First-principles data

hexagonal SnZnY (P63/mmc) | DFT (r2SCAN) (remark: doubtful: the k-mesh, or the interpolation on it, may be too coarse) | c-axis length: 7.530 angstrom | shortest Y–neighbor distance in the first coordination shell: 3.233 angstrom | longest Y bond length in the first coordination shell: 3.233 angstrom
TlAgZrSeS2 (P21/m) | r²SCAN shifted to the HSE06 gap | long-wavelength limit of the optical refractive index n∞: 2.88 | high-frequency relative permittivity: 8.32 | refractive index n (λ = 589 nm): 3.36 | long-wavelength Δn: 0.308 | birefringence at a wavelength of 589 nm: 0.536 | lowest photon energy with direct absorption coefficient α_dir ≥ 1 μm⁻¹: 1.93 eV